Compound & Theory & Remark & Result \\
\hline
Ta (110) [Im-3m] covered by NdHg (110) [Pm-3m] & r2SCAN+rVV10 & - & interface separation energy 2.85 J m⁻²; smallest cross-interface atomic separation 2.93 angstrom; contact potential across the interface -1.52 eV \\
I41/amd Mo2N(001) on P-4m2 AlInAs2(001) [zincblende (100)] & r2SCAN+rVV10 & this method failed a lab check: work of separation & interface separation energy 1.92 J m⁻² \\
PbO (100) [Pbcm] covered by Au (111) [Fm-3m] & r2SCAN+rVV10 & this method failed a lab check: work of separation & interface separation energy 0.748 J m⁻² \\
Zn2SiO4 (12-3-1) [R-3] covered by Sr (0001) [P63/mmc], fit 2 & r2SCAN+rVV10 & this method failed a lab check: work of separation & interface separation energy 2.29 J m⁻² \\
Sr2Sn (001) [Pnma] covered by RuP2 (010) [Pnnm] & r2SCAN+rVV10 & - & interface separation energy 1.41 J m⁻²; smallest cross-interface atomic separation 2.77 angstrom; interface dipole 2.61 eV \\
RuAl (110)/Li-terminated LiAlO2 (101) & r2SCAN+rVV10 & this method failed a lab check: a work of adhesion's change between two substrates & work of interfacial separation per unit area 0.860 J m⁻²; interfacial work of adhesion (bounded above by 2γ of the metal) 0.863 J m⁻²; contact angle 133 ° \\
TiAl (101) [P4/mmm] covered by Pt6Si5 (001) [P21/m] & r2SCAN+rVV10 & - & interface separation energy 3.69 J m⁻²; smallest cross-interface atomic separation 2.44 angstrom; contact potential across the interface 0.79 eV \\
I4/mmm In(110) on Cmc21 Ge2ON2(110) & r2SCAN+rVV10 & this method failed a lab check: work of separation & interface separation energy 1.57 J m⁻² \\